First-principles data

We ran hybrid DFT (HSE06) on Fe3Mn [Pm-3m, no. 221] and found that its net magnetic moment is 13.07 μB/formula unit.

We ran DFT (r2SCAN) on Mn2CaP2 [P-3m1, no. 164] and found that its magnetic moment per formula unit is 0.00 μB.

We ran DFT (r2SCAN) on ScRbTe2 [R-3m, no. 166] and found that its net magnetic moment is 0.00 μB/formula unit.

We ran DFT-PBEsol on Ru4Lu3Ge13 [Pm-3n, no. 223] and found that its net moment is 0.00 μB per formula unit.

When Cu2SrF6 [Fmmm, no. 69] is calculated with DFT (r2SCAN), the magnetic moment is 0.00 μB per formula unit.

When SiO2 (silicon(IV) oxide) [I-43m, no. 217] is calculated with DFT (r2SCAN), the magnetic moment per formula unit is 0.00 μB.

We ran DFT (r2SCAN) on Mn7Ge [I4mm, no. 107] (remark: the magnetic order is undecided) and found that its magnetic moment is 0.00 μB/formula unit.

We ran rev-vdW-DF2 on PdBr4 [P2/c, no. 13] and found that its magnetic moment per formula unit is 0.00 μB.

We ran DFT (r2SCAN) on TlAuRa2 [Amm2, no. 38] and found that its total magnetic moment is 0.00 μB/formula unit.

When RbBH4 (rubidium tetrahydridoborate) [P4_2/nmc, no. 137] is calculated with DFT (r2SCAN), the net magnetic moment is 0.00 μB/formula unit.

We ran r2SCAN+U on Ni5Te2O12 [R-3] and found that its net magnetic moment is 0.00 μB/formula unit.

When Zn3Ru4 [I4/mmm, no. 139] is calculated with DFT (r2SCAN), the total spin moment is 0.00 μB/formula unit.

When GaScRb2Cl6 [I4/m, no. 87] is calculated with r2SCAN+rVV10, the magnetic moment is 0.00 μB/formula unit.

We ran DFT (r2SCAN) on WHgPb2O6 [R3, no. 146] and found that its total spin moment is 0.00 μB per formula unit.

When NiPtFeMn [Pmmm, no. 47] is calculated with TPSS (remark: not the ground state), the net magnetic moment is 5.80 μB per formula unit.

We ran r2SCAN+U on VRu2O6 [Pc, no. 7] and found that its net moment per formula unit is 0.00 μB.

We ran r2SCAN+U on MoGdO4F [P2_1/c, no. 14] (remark: the magnetic order is undecided) and found that its total spin moment per formula unit is 0.00 μB.

When tau-boride Ni21Hf2B6 is calculated with DFT-PBE, the net moment is 0.00 μB/formula unit.

When HoTa3O6 [P6322] is calculated with DFT (r2SCAN) (remark: 4f moments left out), the net magnetic moment per formula unit is 0.00 μB.

We ran r2SCAN+U+rVV10 on Sc2CoO4 [Fd-3m, no. 227] and found that its magnetic moment is 0.00 μB/formula unit.

We ran DFT (r2SCAN) on MnTiGe [Pnma, no. 62] and found that its magnetic moment is 0.00 μB/formula unit.

When Mn2AgAsTe4 [I-42m, no. 121] is calculated with DFT (r2SCAN) (remark: not the ground state), the magnetic moment per formula unit is 10.0 μB.

When cubic VSrO3 [Pm-3m, no. 221] is calculated with DFT (r2SCAN), the magnetic moment is 1.0 μB/formula unit.

When Co4Al3Ge [P4/mmm] is calculated with DFT (LDA) (remark: another spin order may be lower), the net moment is 0.87 μB/formula unit.